DFT-PBEsol predicts that Ti2CN (R3m, no. 160) has a volume of the conventional unit cell (hexagonal axes) of 146.9 Å³ and a number of formula units Z of 3.
DFT-PBE gives Al2Co (I4/mmm, no. 139) a volume of the conventional unit cell (Z = 2) of 77.36 Å³.
DFT-r2SCAN predicts that Sr2CaO3 (Fddd, no. 70) has a unit cell volume of 1539 Å³ and a number of atoms in the cell of 96.
DFT-PBEsol predicts that Cd3Se2Te (Imm2, no. 44) has a conventional cell volume of 360.3 Å³ and a number of formula units Z of 2.
rev-vdW-DF2 predicts that HfTaSnS6 (P3m1, no. 156) has a volume of the conventional unit cell of 191.8 Å³ and a number of atoms in the cell of 9.
SCAN predicts that TiTaAl2 (Cmmm, no. 65) has a unit cell volume (8 atoms) of 128.8 Å³.
DFT-PBEsol predicts that Sc3In2BN6 (P3m1) has a conventional cell volume of 128.3 Å³ and a number of atoms in the cell of 12.
DFT-PBEsol predicts that MgTiAu4 (Cmmm) has a unit cell volume of 199.8 Å³ and a number of atoms in the cell of 12.
r2SCAN+SOC gives In4GaN5 (Imm2) a conventional cell volume of 293.5 Å³ and a number of formula units Z of 2.
r2SCAN+rVV10 predicts that Ba2AgPb2AsTe3 (P-6m2, no. 187) has a cell volume V of 304.9 Å³, a number of formula units Z of 1 and a volume per atom of 33.88 Å³.
DFT-PBE predicts that CsTbCdSe3 (Cmcm) has a unit cell volume of 793.0 Å³ and a number of formula units Z of 4.
r2SCAN+U predicts that PbFe2V2O8F2 (C2/m, no. 12) has a unit cell volume of 400.2 Å³, a number of atoms in the cell of 30 and a volume per atom of 13.34 Å³.
r2SCAN+rVV10 predicts that NbPTe3Se (P1, no. 1) has a cell volume V of 1373 Å³ and a number of formula units Z of 8.
PET-OMat-S (machine-learned potential) gives FeCo8 (I4/mmm, no. 139) a cell volume (Z = 2) of 197.5 Å³ and a volume per atom of 10.97 Å³.
PET-MAD-S 1.6 (machine-learned potential) predicts that Lu4N2S2Se (C2/m, no. 12) has a conventional cell volume of 364.8 Å³ and a number of atoms in the cell of 18.
DFT-r2SCAN predicts that Zr2RhIr3Si4 (P-4m2, no. 115) has a conventional cell volume of 156.8 Å³ and a number of formula units Z of 1.